## BeSiSb2 [I-42d]
AMSET without the carriers' screening of phonons (r2SCAN's bands fitted to HSE06's, with spin-orbit coupling) results
AMSET hole drift mobility at T = 600 K: 756 cm² V⁻¹ s⁻¹
p-type PF_max (AMSET, 600 K): 56.7 μW/(cm K²)
AMSET-predicted Seebeck coefficient α at nh = 10¹⁹ cm⁻³ and T = 600 K: 322 μV/K
ZT_max (p-type, T = 600 K, κph assumed): 1.74
AMSET hole mobility along the second-best axis at 600 K: 748 cm² V⁻¹ s⁻¹
hole POP scattering rate at 600 K (undoped crystal): 4.9 per ps